Computed values

orthorhombic CsTaB2O6 in Pmn21, orthorhombic, Cs_{i} defect; r²SCAN with HSE06 band edges (remark: further charges may be stable); N_unpaired (q = +1) 0.00; N_unpaired (q = 0) 1